We ran HSE06 + SOC on electron transport in pyrite-type zinc peroxide and found that its Seebeck coefficient at 300 K (doping 1e+18 per cm³) is -767 μV/K, its Seebeck coefficient at 300 K (doping 1e+19 per cm³) is -569 μV/K, its Seebeck coefficient at 300 K (doping 1e+20 per cm³) is -371 μV/K and its Seebeck coefficient at 300 K (doping 1e+21 per cm³) is -173 μV/K. We ran HSE06 + SOC on hole transport in zinc telluride in P6422 and found that its Seebeck coefficient at 300 K (doping 1e+18 per cm³) is 440 μV/K, its Seebeck coefficient at 300 K (doping 1e+19 per cm³) is 243 μV/K and its Seebeck coefficient at 300 K (doping 1e+20 per cm³) is 76 μV/K. When electrons in Cu3TaTe2Se2 in Cmm2 is calculated with r²SCAN + SOC (remark: The undoped crystal's own electrons and holes change the coefficient by 10 μV/K or more up to 10¹⁸ per cm³ at 900 K, and the second set's often at heavier doping and lower temperature too. Those values hang on the gap, and on giving electrons and holes the same relaxation time. r2SCAN usually makes a gap too narrow. HSE06 gives these bands a gap of 1.73 eV), the Seebeck coefficient at 300 K (doping 1e+18 per cm³) is -592 μV/K, the Seebeck coefficient at 300 K (doping 1e+19 per cm³) is -396 μV/K, the Seebeck coefficient at 300 K (doping 1e+20 per cm³) is -216 μV/K and the Seebeck coefficient at 300 K (doping 1e+21 per cm³) is -71 μV/K. We ran HSE06 + SOC on holes in MgSc2O4 in Fd-3m and found that its Seebeck coefficient at 300 K (doping 1e+18 per cm³) is 730 μV/K, its Seebeck coefficient at 300 K (doping 1e+19 per cm³) is 532 μV/K, its Seebeck coefficient at 300 K (doping 1e+20 per cm³) is 337 μV/K and its Seebeck coefficient at 300 K (doping 1e+21 per cm³) is 161 μV/K.